Cs₇(CN)Br₆ [P1, no. 1] | r2SCAN meta-GGA | energy above the lowest-energy combination of other phases 21 meV atom⁻¹
MoTeSe [P6̄m2, no. 187] | r2SCAN+rVV10 | energy above the lowest-energy combination of other phases 32 meV atom⁻¹ | energy of cohesion 4.23 eV atom⁻¹
Ti₃O₅ [Cmc2₁, no. 36] | r2SCAN+U | energy above the lowest-energy combination of other phases -8 meV atom⁻¹
Zr₆CN₂ [P3̄1m, no. 162] | r2SCAN meta-GGA | energy above the lowest-energy combination of other phases 42 meV atom⁻¹ | DOS at the Fermi level 0.51 per eV per atom
YScSe2 [R-3m] | DFT (PBEsol) | energy above the lowest-energy combination of other phases 29 meV atom⁻¹
Sc₃AlCrN₅ [R3m, no. 160] | r2SCAN meta-GGA | energy above the lowest-energy combination of other phases 81 meV atom⁻¹ | energy of cohesion 6.04 eV atom⁻¹
CdTe₂ [Cc, no. 9] | r2SCAN+rVV10 | energy above the lowest-energy combination of other phases 77 meV atom⁻¹
La₃Cu₃Bi₄ [I4̄3d, no. 220] | r2SCAN meta-GGA (remark: with spin-orbit coupling) | energy above the lowest-energy combination of other phases 44 meV atom⁻¹
Na₅Ag₂Tl₅ [R3̄m, no. 166] | r2SCAN meta-GGA (remark: with spin-orbit coupling) | energy above the lowest-energy combination of other phases 55 meV atom⁻¹
Fe₆InRh₅O₁₈ [P3̄1m, no. 162] | r2SCAN+U | energy above the lowest-energy combination of other phases 40 meV atom⁻¹
CuBS2 [Pmc21] | r2SCAN meta-GGA | energy above the lowest-energy combination of other phases 44 meV atom⁻¹
Yb₄Al₂Sb₂Se₃ [R3̄m, no. 166] | r2SCAN meta-GGA (remark: with spin-orbit coupling) | energy above the lowest-energy combination of other phases 53 meV atom⁻¹